Computed values

formula & symmetry & method & result \\
\hline
NiCu3Au4 & Pmmm & r²SCAN & average Bader volume of Ni 10.9 Å³; average Bader volume of Cu 10.8 Å³; average Bader volume of Au 17.9 Å³ \\
CuZn2F6 & P42/mnm & r2SCAN+U & Bader partial charge averaged over Cu sites 1.47 e; Bader partial charge averaged over Zn sites 1.53 e; Bader partial charge averaged over F sites -0.76 e \\
YPd6In & P4/mmm & r²SCAN & distance between the nearest palladium and indium atoms 2.82 Å; shortest Pd–Pd bond length 2.82 Å; distance between the nearest yttrium and palladium atoms 2.87 Å \\
Sb2Si3S6 & P-1 & r2SCAN+rVV10 & shear modulus 11 GPa; tensile modulus 28 GPa \\